According to PET-OMAD-S (machine-learned potential), BiAu$_2$Se (R-3m, No. 166) has a conventional cell volume (hexagonal axes, 12 atoms) of 268.4 Å³.

At the r²SCAN level, Sc$_4$AsP$_2$ (I-42d, No. 122) shows a conventional cell volume of 513.5 Å³ and a number of formula units Z of 4.